Task: estimate the phonons alone in r²SCAN, at 300 K result for Ta9W (space group Cmmm).
Answer: mean free path of electrons at 300 K in r2SCAN 3.4 nm